- orthorhombic digallium pentatelluride (Cmc21, No. 36): rev-vdW-DF2 volume of the unit cell (28 atoms) 899.1 Å³
- rhombohedral NaLi2FeF6 (R3, No. 146): r²SCAN+U conventional cell volume (hexagonal axes, 30 atoms) 325.8 Å³
- cubic nickel dihydride (Fm-3m, No. 225): r2SCAN unit-cell volume (12 atoms) 65.28 Å³
- rhombohedral CaAg3HfTa3O12 (R3c, No. 161): r2SCAN conventional cell volume (hexagonal axes, Z = 6) 1480 Å³, volume per atom 12.33 Å³